DFT results

Zr6AlSn [#123] by BEEF-vdW => unit cell volume (8 atoms) 174.1 Å³, volume per atom 21.76 Å³
ScGaAl2N4 [P-42m] by GGA-PBE => unit-cell volume 96.13 Å³, number of formula units Z 1